DFT results

Formula & Symmetry & System & Theory & Result & expt. \\
\hline
Ta3MoB2 & Amm2 & - & r2SCAN & average volume per atom 13.1 Å³ per atom & - \\
chalcopyrite cadmium germanium arsenide & - & - & PBEsol & net magnetization 0.00 μB per atom & - \\
KCrTe & P4/nmm, tetragonal & - & HSE06 & calculated smallest direct band-gap energy E$_{g}$,dir 1.10 eV & - \\
calcium hydride iodide & P4/nmm, tetragonal & - & r2SCAN+rVV10 & mass per unit volume 3.97 g cm⁻³; formation energy with respect to competing phases -33 meV per atom; cohesive energy (E$_{coh}$) 3.31 eV/atom & density = 3.76 g/cm³ (PbFCl type) \\
ZrTa$_{2}$C$_{3}$ & P$\bar{3}$m1, trigonal & - & r2SCAN & average DOS within approximately ±0.2 eV of the Fermi level 0.268 states/eV per atom & - \\
La$_{3}$P$_{2}$I & P$\bar{3}$m1, trigonal & - & r2SCAN+rVV10 & mass per unit volume 5.59 g cm⁻³; formation energy with respect to competing phases 10 meV per atom; cohesive energy (E$_{coh}$) 5.27 eV/atom; DOS at the Fermi level 0.50 per eV per atom & - \\
Rb$_{2}$Th$_{2}$P$_{3}$F & R$\bar{3}$m, rhombohedral & - & r2SCAN & ΔE$_{f}$ -1.73 eV/atom & - \\
MgTaNb & P4/nmm & - & r2SCAN & mass per unit volume 8.48 g cm⁻³; formation energy with respect to competing phases 189 meV per atom; cohesive energy (E$_{coh}$) 5.18 eV/atom; DOS at the Fermi level 1.10 per eV per atom & - \\
Hf6RuPb2 & P-62m & - & r2SCAN & mass per unit volume 13.50 g cm⁻³; formation energy with respect to competing phases 14 meV per atom; cohesive energy (E$_{coh}$) 5.83 eV/atom; DOS at the Fermi level 0.72 per eV per atom & - \\
Tl$_{2}$TiO$_{3}$ & Pnma, orthorhombic & - & r2SCAN & mass per unit volume 7.19 g cm⁻³; formation energy with respect to competing phases 82 meV per atom; cohesive energy (E$_{coh}$) 4.89 eV/atom & - \\
PbSnI$_{6}$ & R3, rhombohedral & two-dimensional (2D) nanosheet, 1-layer slab & LDA & calculated direct band gap 0.881 eV & - \\
rubidium azide & P4/mmm, tetragonal & - & PET-MAD-S 1.6+D3(BJ) (machine-learned potential) & elastic stiffness constant C$_{44}$ 2.02 GPa; polycrystalline Poisson's ratio ν (Hill average) 0.361 & - \\